- WTiSi2C4 in P3m1, P3m1-type order, 40% pairs of dissimilar atoms: MS-B86bl (remark: doubtful: the average over energy may be far from the value at the Fermi level itself, and can even change the other way) density of states within about 0.4 eV of the Fermi level 0.257 states/eV per atom
- CaY3Al8 in R3m, (0001) in-plane biaxial strain of -3%: GGA-PBEsol density of states within about 0.4 eV of the Fermi level 0.535 states/eV per atom, energy relative to the unstrained cell 19.79 meV/atom, mean in-plane stress, positive in tension -5.574 GPa
- niobium(II) sulfide in P3m1: TM density of states within about 0.4 eV of the Fermi level 0.616 states/eV per atom
- Sr2IrNiGa4 in Pm: DFT-LDA density of states within about 0.4 eV of the Fermi level 0.491 states/eV per atom
- Zr3Ir2NiZnAl2 in Cm, Hf_Zr (site 1 of 2), 1 out of 9: r2SCAN+SOC density of states within about 0.4 eV of the Fermi level 0.535 states/eV per atom
- Sr2Au4Ge3As in P-4m2: rev-vdW-DF2 density of states within about 0.4 eV of the Fermi level 0.376 states/eV per atom
- Sn5GeSiC3 in Cm: r2SCAN meta-GGA density of states within about 0.4 eV of the Fermi level 0.086 states/eV per atom, highest zone-centre vibration of the computed cell 575.6 cm⁻¹, energy of mixing from Sn5GeSi4 and Sn5GeC4 in the Imm2 structure 87.61 meV/atom
- BaAl2Sn2 in P4/nmm, Al_Sn⁰ (4-fold site), 30-atom supercell: r2SCAN+SOC density of states within about 0.4 eV of the Fermi level 0.336 states/eV per atom